## Na4CoSn2 (space group C2/m)
DFT (PBE) results
unit-cell volume: 733.0 Å³
number of formula units Z: 4

## Ag6As2O6SeS (space group R3, rhombohedral)
DFT-LDA results
unit-cell volume (hexagonal axes): 785.8 Å³
number of formula units Z: 3

## MgRhPdGa (space group F-43m, cubic)
optB88-vdW results
unit-cell volume (16 atoms): 238.3 Å³

## Pb2Sn2Se3Te (space group Pmm2, orthorhombic)
PET-OMat-S (machine-learned potential) results
unit-cell volume: 243.5 Å³
number of formula units Z: 1

## PbHg3SeTe3 (space group Pmm2)
DFT (r2SCAN) results
unit-cell volume: 293.8 Å³
number of formula units Z: 1
volume per atom: 36.73 Å³

## Ga3AlSb2As2 (space group Pmm2, orthorhombic)
DFT (r2SCAN) results
unit-cell volume: 206.5 Å³
number of formula units Z: 1

## SrSn2Br5Cl (space group Cm, monoclinic)
DFT (r2SCAN) results
unit-cell volume: 616.5 Å³
number of atoms in the cell: 18

## In4AsSb3 (space group P3m1)
vdW-DF results
unit-cell volume: 297.3 Å³
number of formula units Z: 1